At the r2SCAN level, GaK4CsO4 (Pbca, no. 61) shows a Ga 4p PDOS per atom integrated over occupied states of 0.8, an occupied Ga 4p band center relative to the valence band maximum of -1.79 eV, an O 2p PDOS per atom integrated over occupied states of 5.2 and an occupied O 2p band center relative to the valence band maximum of -0.71 eV.

At the HSE06 level, Rb2TlCu2F7 (I4/mmm) shows a largest absolute integrated magnetization in any Cu atomic sphere of 0.84 μ_B.

According to r2SCAN, SnCrS2 (R-3m, no. 166) has a C11 of 107 GPa, a C12 of 38.3 GPa, a C13 of 36.2 GPa, a C33 of 192 GPa, a C44 of 14.5 GPa and a C14 of 0.6 GPa.

According to r2SCAN+rVV10, C26H36CoN2O14 (P-1, no. 2) has a ΔE to next VB (same spin) of 0.04 eV and a separation of the valence-band edges of the two spin channels of 0.83 eV.